Computed values

Q: What does r2SCAN give for Ag2InGeS4 (I-4)?
A: The average Bader volume of Ag is 22.7 Å^3, the average Bader volume of In is 19.5 Å^3, the average Bader volume of Ge is 17.2 Å^3 and the average Bader volume of S is 27.5 Å^3.

Task: estimate the r2SCAN result for CsNiH (Cmcm).
Answer: density of states within about 0.2 eV of the Fermi energy 0.317 states/eV per atom

Q: What does r²SCAN+rVV10 give for BaCuSbTe3 (P21/m)?
A: The C44 is 19.1 GPa, the C55 is 16.5 GPa, the C66 is 34.6 GPa, the C15 is -0.9 GPa, the C25 is -1.9 GPa and the C35 is 1.4 GPa.

Task: estimate the HSE06 result for Ba3MnTi2O9 (P-3m1).
Answer: computed min. direct gap 3.01 eV

Q: What does PBEsol+D3(BJ) give for Ga3AlPAs3 (Amm2) (-0.75% biaxial strain in the (001) plane)?
A: The lowest optical-branch frequency at the BZ center (negative for an imaginary mode) is 53.55 cm⁻¹.

Q: What does r2SCAN give for Na2CaS3 (P-1)?
A: The average Bader volume of Na is 10.2 Å^3, the average Bader volume of Ca is 13.8 Å^3 and the average Bader volume of S is 35.7 Å^3.

Task: estimate the r2SCAN result for ErZrCo2 (Fm-3m) (-3% biaxial strain in the (110) plane).
Answer: total magnetic moment per atom 1.1 μB per atom

Q: What does r2SCAN give for BaCaLi2Bi4 (Imma) (remark: doubtful)?
A: The density of states within about 0.4 eV of the Fermi energy is 0.602 states/eV per atom.